r2SCAN predicts that SrZr(PO4)2 (space group P-1) has a CV,m at 50 K of 35 J/(mol K), a CV,m at 100 K of 88 J/(mol K), a CV,m at 200 K of 157 J/(mol K), a CV,m at 298 K of 199 J/(mol K), a CV,m at 600 K of 260 J/(mol K) and a CV,m at 1000 K of 283 J/(mol K).

r2SCAN gives WSnCaO6 (space group P-31c) a CV,m at 50 K of 28.8 J/(mol K), a CV,m at 100 K of 71.1 J/(mol K), a CV,m at 200 K of 133.2 J/(mol K), a CV,m at 298 K of 169.2 J/(mol K), a CV,m at 600 K of 207.0 J/(mol K) and a CV,m at 1000 K of 217.8 J/(mol K).

r2SCAN predicts that Zn3Hf3C (space group Fd-3m) has a CV,m at 50 K of 50.4 J/(mol K), a CV,m at 100 K of 108.5 J/(mol K), a CV,m at 200 K of 144.9 J/(mol K), a CV,m at 298 K of 158.2 J/(mol K), a CV,m at 600 K of 170.1 J/(mol K) and a CV,m at 1000 K of 172.9 J/(mol K).

r2SCAN predicts that MgSi16O32 (space group P2/m) has a CV,m at 50 K of 127 J/(mol K), a CV,m at 100 K of 284 J/(mol K), a CV,m at 200 K of 554 J/(mol K), a CV,m at 298 K of 735 J/(mol K), a CV,m at 600 K of 1019 J/(mol K) and a CV,m at 1000 K of 1137 J/(mol K).

r2SCAN predicts that Ni2BaSi2 (space group Cmcm) has a CV,m at 50 K of 31.5 J/(mol K), a CV,m at 100 K of 65.5 J/(mol K), a CV,m at 200 K of 99.5 J/(mol K), a CV,m at 298 K of 112.0 J/(mol K), a CV,m at 600 K of 121.0 J/(mol K) and a CV,m at 1000 K of 123.5 J/(mol K).

r2SCAN gives calcium metaborate dihydrate (CaB2O2(OH)4) (space group C2/c) a CV,m at 50 K of 17 J/(mol K), a CV,m at 100 K of 52 J/(mol K), a CV,m at 200 K of 112 J/(mol K), a CV,m at 298 K of 159 J/(mol K), a CV,m at 600 K of 237 J/(mol K) and a CV,m at 1000 K of 273 J/(mol K).

r2SCAN gives ZnSi64 (space group P-43m) a CV,m at 50 K of 150 J/(mol K), a CV,m at 100 K of 488 J/(mol K), a CV,m at 200 K of 1034 J/(mol K), a CV,m at 298 K of 1294 J/(mol K), a CV,m at 600 K of 1528 J/(mol K) and a CV,m at 1000 K of 1586 J/(mol K).

r2SCAN+rVV10 predicts that defect chalcopyrite cadmium selenogallate (CdGa2Se4) (space group I-4) has a CV,m at 50 K of 63.0 J/(mol K), a CV,m at 100 K of 116.9 J/(mol K), a CV,m at 200 K of 155.4 J/(mol K), a CV,m at 298 K of 165.2 J/(mol K), a CV,m at 600 K of 172.2 J/(mol K) and a CV,m at 1000 K of 173.6 J/(mol K).